* Co0.733Ru0.267Ga (No. 221), random alloy: DFT-r2SCAN formation energy per atom -0.22 eV atom⁻¹
* Zr4SnC3 (No. 194): DFT-r2SCAN carbon 2p band centre (filled states only, Fermi level at zero) -3.18 eV
* ZrPd2Ag (No. 59): DFT-r2SCAN (remark: metallic, and in good metals electrons carry most of the heat) K/G 2.99, P-wave velocity V_P 4.76 km/s, S-wave velocity V_S 2.29 km/s, average speed of sound 2.57 km/s, Debye characteristic temperature 299 K, minimum lattice thermal conductivity 0.79 W/(m K)
* CsCl-type ammonium chloride (No. 215): DFT-PBEsol B_0 28 GPa; vs experiment: NH4Cl (solid, Pm-3m): bulk modulus 17 GPa (single crystal, 250 K, single-crystal elastic constants)
* Ba2Si (dibarium silicide) (No. 62), interstitial hydrogen: DFT-HSE06 donor level (+/0) above E_v 0.30 eV, donor level (+/0) below E_c 0.00 eV
* BaRh5Si3 (No. 63): DFT-r2SCAN plasma energy ħω_p 2.71 eV, root-mean-square Fermi velocity 2.37 ×10⁵ m/s, electrical resistivity times electron MFP 18.0 ×10⁻¹⁶ Ω m², minimum unscreened plasma frequency 2.21 eV, highest plasma frequency ω_p in any direction 3.20 eV, ρ × λ (best axis) 14.1 ×10⁻¹⁶ Ω m²
* PdAu2Zn (No. 139): DFT-r2SCAN average Bader charge of Pd -0.18 e, average Bader charge of Au -0.24 e, average Bader charge of Zn 0.66 e
* Rh2PdInB (No. 123): DFT-r2SCAN reflectance at 450 nm 58 %, reflectance at 550 nm 53 %, reflectance at 633 nm 56 %, reflectance at 650 nm 57 %
* NaGdMgWO6 (P21), at 300 K: DFT-r2SCAN 50% thermal conductivity accumulation frequency at 100 nm grain size 61 cm^-1, 90% thermal conductivity accumulation frequency at 100 nm grain size 182 cm^-1
* La2Pt4GaSn3 (No. 115): DFT-r2SCAN 400–700 nm absorption cross section per volume of a sphere in water in the small-particle limit 23 μm²/μm³, 700–1350 nm absorption cross section per volume of a sphere in water in the small-particle limit 6.9 μm²/μm³
* Mg3TeSe2 (No. 9): r2SCAN+rVV10 C11 72.6 GPa, C12 35.6 GPa, C13 30.6 GPa, C22 72.3 GPa, C23 30.9 GPa, C33 76.9 GPa
* Er3Ni6Al2 (No. 229): DFT-r2SCAN magnitude of C_Q(Al) 7.82 MHz, position of the highest-frequency peak in the aluminum NQR spectrum 2.35 MHz
* SrNi2(AsO4)2 (R-3): r2SCAN+U net magnetic moment μ 0.00 Bohr magnetons per atom
* ScAm2TaO7 (No. 74): DFT-r2SCAN CBM effective mass 13.00 mₑ
* ordered Sc0.5In0.5N (No. 156): DFT-HSE06 computed electronic band gap 1.79 eV
* NaPr(SeO4)2 (No. 2), zirconium at the praseodymium position, host decomposition products as atomic reservoirs: r2SCAN with HSE06 band edges formation energy for E_F in the middle of the band gap 1.91 eV
* TaNiTi2 (No. 123): DFT-PBEsol formation energy per atom -0.18 eV atom⁻¹
* La5Mg (No. 189): DFT-r2SCAN 400–700 nm absorption cross section per volume of a sphere in water in the small-particle limit 15 μm²/μm³, 700–1350 nm absorption cross section per volume of a sphere in water in the small-particle limit 3.2 μm²/μm³
* KNaNbOF5 (No. 33): an optimally tuned hybrid with spin-orbit coupling computed electronic band gap 8.79 eV
* Zn2GeAs3 (Cc), (001) surface, ending in half a plane of As over Zn2Ge: DFT-r2SCAN WF 4.71 eV
* Fe5Pt (Cmmm): DFT-r2SCAN real relative permittivity (n² − k²) at 633 nm -3.5, Im(ε) at 633 nm 18
* MgYCu2 (No. 225): rev-vdW-DF2 (remark: doubtful: the k-mesh, or the interpolation on it, may be too coarse) D(E) averaged from about 0.4 eV below to about 0.4 eV above E_F 0.689 states/eV per atom
* ErMgSn (No. 139): DFT-r2SCAN formation energy per atom -0.64 eV atom⁻¹
* ZrGe (Pnma): r2SCAN with the coupling to phonons electronic heat capacity coefficient calculated with r2SCAN, after any correction for spin-orbit interaction 0.89 mJ/(mol K²)